Task: estimate the TM result for hexagonal Mn2Pb (No. 194) (remark: another spin order may be lower).
Answer: total spin moment 6.43 μB/formula unit

Q: What does PBE give for UIr2Ge2 (P4/nmm)?
A: The net magnetic moment is 0.00 μB/formula unit.

Task: estimate the r2SCAN+rVV10 result for YScHfSe5 (P1).
Answer: magnetic moment 0.00 μB per formula unit

Task: estimate the PBEsol result for cubic OsIr3Al4 (No. 229).
Answer: total magnetic moment 0.00 μB per formula unit

Q: What does r2SCAN+U give for orthorhombic CoPtO3 (No. 70)?
A: The magnetic moment per formula unit is 0.00 μB.

Task: estimate the r2SCAN result for tetragonal SrZnF4 (No. 88).
Answer: total spin moment 0.00 μB per formula unit

Task: estimate the HSE06 result for tetragonal BaSrTiO4 (No. 129).
Answer: total magnetic moment 0.00 μB per formula unit

Task: estimate the PBEsol result for tetragonal TaCo4Ge5 (No. 123) (remark: another spin order may be lower).
Answer: net moment per formula unit 1.97 μB